Computed values

PdNi2AgSn2 (Cmmm), biaxial ε∥ = +0.8%, (100) plane by r2SCAN+SOC -> density of states within about 0.2 eV of the Fermi energy 0.497 states/eV per atom, strain-induced change in total energy 1.035 meV per atom, mean in-plane normal stress in the tension-positive convention 1.153 GPa
MnNiPtGa (F-43m) by r²SCAN -> magnetic moment per atom 1.2 μ_B/atom
C12H11HgI2N9O (P-1) by r2SCAN+rVV10 -> mean atomic volume 12 Å³/atom
Ni2Si(001) (Pnma)/SrHBr(001) (P4/nmm) interface by r2SCAN+rVV10 (remark: this method failed a lab check: work of separation) -> ideal work of separation 0.485 J/m^2